DFT results

Crystal & Symmetry & Functional & Formation energy [eV per atom] \\
\hline
Ag$_2$I$_2$PbSe & R3m, rhombohedral & r²SCAN & -0.40 \\